[r²SCAN] Mo3TiN4 in #221: bulk modulus = 286 GPa
[r²SCAN] K3HSe2O8 in #15: bulk modulus = 26 GPa
[r²SCAN] hibonite (Al12CaO19): bulk modulus = 216 GPa
[r2SCAN+U] NiLa4O8 in #65: bulk modulus = 136 GPa